{"formula": "GaInN2", "sg": "R-3m", "xc": "GGA-PBEsol", "electron effective mass [electron masses]": 0.28}
{"formula": "YAlN₂", "sg": "P3m1", "case": "(0001) plane strained biaxially by +2%", "xc": "GGA-PBEsol", "electron effective mass [electron masses]": 0.24}
{"formula": "KNbS₂", "sg": "P6₃/mmc", "xc": "r²SCAN", "electron effective mass [electron masses]": 0.90}
{"formula": "zincite (zinc monoxide)", "case": "P = 7.5 GPa", "xc": "GGA-PBE", "electron effective mass [electron masses]": 0.17, "lab value": "ZnO (hexagonal, P63mc) at ambient pressure: electron mass 0.27 m_e (300 K)"}
{"formula": "GaGeS", "sg": "R-3m", "xc": "r2SCAN+rVV10", "electron effective mass [electron masses]": 0.17}
{"formula": "calcite-type InBO3", "sg": "R-3c", "xc": "GGA-PBEsol", "electron effective mass [electron masses]": 0.43}
{"formula": "antifluorite dilithium telluride", "case": "+2.4% [111] uniaxial strain", "xc": "LDA (VWN)", "electron effective mass [electron masses]": 0.35}
{"formula": "bismuth tetrathiophosphate", "sg": "I4̄", "xc": "GGA-PBEsol", "electron effective mass [electron masses]": 0.56}
{"formula": "GeC", "sg": "R-3m", "case": "+3% uniaxial strain along [1-100]", "xc": "DFT-LDA", "remark": "doubtful", "electron effective mass [electron masses]": 0.34}
{"formula": "mercury difluoride", "sg": "Fm3̄m", "xc": "optB88-vdW", "electron effective mass [electron masses]": 0.27}
{"formula": "TiSiC₂", "sg": "P4̄m2", "xc": "r²SCAN", "electron effective mass [electron masses]": 0.51}
{"formula": "Rb2Te", "sg": "Fm-3m", "case": "on the lattice of Rb2Se", "xc": "GGA-PBEsol", "electron effective mass [electron masses]": 0.29}